First-principles data

Compound  Space group  Functional  Percent change of axes for 1 percent of volume (a)  Percent change of axes for 1 percent of volume (b)  Percent change of axes for 1 percent of volume (c)
GaZn₂O₂N  Cmc2₁, No. 36  r2SCAN  0.35  0.33  0.32